Computed values

According to r2SCAN, for the best-conducting or the mean polarisation, the scandium titanium nitride ScTiN<sub>2</sub> (P4/mmm) has a lowest plasmon energy ħω_p (highest-conductivity or averaged polarization) of 1.87 eV.
According to r2SCAN meta-GGA, Cd<sub>2</sub>SSe (R3m) has a unit-cell parameter a of 4.248 Å and a lattice parameter c of 41.68 Å.
According to r2SCAN meta-GGA, monocalcium aluminate-II (remark: without LO-TO splitting) has a top zone-centre optical mode of 893 cm^-1.
According to r2SCAN meta-GGA, Li2O6RuSb (#34) has a D<sub>calc</sub> of 5.23 g cm⁻³, an energy relative to competing phases of 17 meV atom⁻¹ and a cohesive energy E<sub>c</sub> of 4.55 eV/atom.